Simulation summary

With r2SCAN+rVV10, we obtain for C15H19NO4 (P-1) an energy above hull of 141 meV/atom, a cohesive energy of 4.81 eV/atom and a density of 1.45 g/cm³.
With r2SCAN, we obtain for SrPdPt2Si2 (P-3m1) an interband ε2 (3 eV) of 8.9 and an interband ε2 (5 eV) of 6.4.
With r2SCAN, we obtain for Bi3Hf on amorphous HfO2 (remark: a learned potential made the glass) a work function of the parted electrode of 3.909 eV and a unrelaxed work of separation of 1.182 J/m².
Calculations on As0.13Sb0.32Te0.55 glass with r2SCAN+rVV10 (remark: a learned potential made the glass; its conductivities tend to be high) yield a Cahill-Pohl minimum thermal conductivity at 300 K of 0.24 W/(m K), a Cahill-Pohl minimum thermal conductivity at high temperature of 0.24 W/(m K), a longitudinal speed of sound of 2.23 km/s and a transverse speed of sound of 1.17 km/s.
Calculations on TaN(11-20) [P-6m2] on top of monoclinic HfZrO4(102) [ferroelectric hafnia (210)] with r2SCAN+rVV10 yield a shortest distance across of 1.97 Å and an interface dipole of 1.59 eV.
Calculations on NaHS (P21/m) (on the lattice of NaHSe) with LDA yield a computed smallest direct gap of 2.754 eV.
Calculations on NbF5 (C2/m) with r2SCAN+rVV10 yield an energy above hull of 0.0 meV/atom, a cohesive energy of 5.23 eV/atom and a density of 3.91 g/cm³. In experiments on NbF5 (C2/m), the density is 3.54 g/cm³ (monoclinic, calculated from X-ray cell).
With r2SCAN, we obtain for Co5ZnAl2B2 (P4/mbm) an electrons per atom (filled shells, B 2p) of 2.7 and a band centre from the Fermi level (filled shells, B 2p) of -4.88 eV.